Formula	Symmetry	Functional	Result	expt.
Mn2Cl3F	C2/m	r2SCAN+U+rVV10	energy above hull (E_hull) 40 meV atom⁻¹; mass per unit volume 2.90 g/cm^3	-
α-RbYW2O8	-	DFT (r2SCAN)	energy above hull (E_hull) 0.0 meV atom⁻¹; atomization energy per atom 6.40 eV atom⁻¹; mass per unit volume 6.94 g/cm^3; formation energy per atom including spin-orbit coupling -2.765 eV atom⁻¹	-
Rb2CuMnS4	Fddd	r2SCAN+rVV10	energy above hull (E_hull) 37 meV atom⁻¹; atomization energy per atom 3.64 eV atom⁻¹; mass per unit volume 3.41 g/cm^3	-
ScP2O7	P21	DFT (r2SCAN)	energy above hull (E_hull) 125 meV atom⁻¹; atomization energy per atom 5.64 eV atom⁻¹; mass per unit volume 2.44 g/cm^3	-
Rb2UTaO6	Fm-3m	r2SCAN+U	energy above hull (E_hull) 12 meV atom⁻¹; mass per unit volume 7.77 g/cm^3	-
C12H16N2NiO8	P-1	r2SCAN+rVV10	energy above hull (E_hull) 135 meV atom⁻¹; atomization energy per atom 4.83 eV atom⁻¹; mass per unit volume 1.90 g/cm^3	-
BaPbMgBr6	P-31c	r2SCAN+rVV10	energy above hull (E_hull) 71 meV atom⁻¹; atomization energy per atom 3.48 eV atom⁻¹; mass per unit volume 4.46 g/cm^3; formation energy per atom including spin-orbit coupling -1.669 eV atom⁻¹	-
ZnSe	R3m	DFT (r2SCAN)	energy above hull (E_hull) 0.0 meV atom⁻¹; atomization energy per atom 2.85 eV atom⁻¹; mass per unit volume 5.27 g/cm^3	ZnSe (F-43m): cohesive energy 2.58 eV per atom (bulk 3D crystal), density 5.26 g/cm³ (300 K)
RbNa2PO4	I-42m	DFT (r2SCAN)	energy above hull (E_hull) 2 meV atom⁻¹; atomization energy per atom 4.57 eV atom⁻¹; mass per unit volume 3.24 g/cm^3	-
Sr3GeCl2	Immm	r2SCAN+rVV10	energy above hull (E_hull) 32 meV atom⁻¹; atomization energy per atom 3.85 eV atom⁻¹; mass per unit volume 3.67 g/cm^3	-
Ag2TeSeS2	Cc	r2SCAN+rVV10	energy above hull (E_hull) 4 meV atom⁻¹; atomization energy per atom 3.03 eV atom⁻¹; mass per unit volume 5.73 g/cm^3; formation energy per atom including spin-orbit coupling -0.073 eV atom⁻¹	-
Li2NbO2N	C2/c	DFT (r2SCAN)	energy above hull (E_hull) 18 meV atom⁻¹; atomization energy per atom 5.46 eV atom⁻¹; mass per unit volume 4.39 g/cm^3	-